{"formula": "orthorhombic TaTiCN", "sg": "Imm2", "xc": "r²SCAN", "cell volume [Å³]": 85.53, "number of formula units Z": 2}